Within DFT (r2SCAN), Rh6 Sb1 Sn3 Sr1 [P-6m2, no. 187] is found to have an interband ε2 (3 eV) of 12 and an interband ε2 (5 eV) of 6.3.
Within DFT (r2SCAN), Cu15 Ni4 Pt1 [P4/mmm, no. 123] is found to have an interband ε2 (0.5 eV) of 25, an interband ε2 (0.75 eV) of 46, an interband ε2 (1 eV) of 41, an interband ε2 (1.25 eV) of 29, an interband ε2 (1.5 eV) of 23 and an interband ε2 (2 eV) of 19.
Within DFT (r2SCAN), Al2 Pd4 Sc1 Ti1 [P4/mmm, no. 123] is found to have an interband ε2 (3 eV) of 9.0 and an interband ε2 (5 eV) of 10.
Ge2 La5 P2 [Cmce, no. 64] was studied in r²SCAN+rVV10, where its interband ε2 (3 eV) equals 13 and its interband ε2 (5 eV) equals 8.8.
La2RuAgGa [P21/m] was studied in DFT (r2SCAN), where its interband ε2 (3 eV) equals 13 and its interband ε2 (5 eV) equals 6.3.
Within DFT (r2SCAN), SrMgGa2Si [Imm2] is found to have an interband ε2 (0.5 eV) of 39, an interband ε2 (0.75 eV) of 26, an interband ε2 (1 eV) of 18, an interband ε2 (1.25 eV) of 21, an interband ε2 (1.5 eV) of 21 and an interband ε2 (2 eV) of 22.
Pd5Cd [Cmmm] was studied in DFT (r2SCAN), where its interband ε2 (3 eV) equals 9.6 and its interband ε2 (5 eV) equals 5.1.
Al1 Ge2 La1 Pt1 [I4mm, no. 107] was studied in DFT (r2SCAN), where its interband ε2 (3 eV) equals 16 and its interband ε2 (5 eV) equals 7.7.